Calculated properties

V2OF3 (Cmcm, #63); r2SCAN (remark: the magnetic order is undecided); total magnetic moment 5.00 μB per formula unit
Sr7Cu16TiO24 (Cm, #8); r2SCAN (remark: the magnetic order is undecided); total magnetic moment 0.00 μB per formula unit
SrCuF4 (I4/mcm, #140); PBE; total magnetic moment 0.00 μB per formula unit
In2TeS4 (I4/m); r2SCAN; total magnetic moment 0.00 μB per formula unit
TlAsF6 (R-3, #148); r²SCAN+rVV10; total magnetic moment 0.00 μB per formula unit
Bi2RuLaO6 (R3, #146); WC (remark: another spin order may be lower); total magnetic moment 0.98 μB per formula unit
KLi2LuO3 (P3m1, #156); r2SCAN; total magnetic moment 0.00 μB per formula unit
Fe6AlGe (P4/mmm, #123); PBEsol; total magnetic moment 13.24 μB per formula unit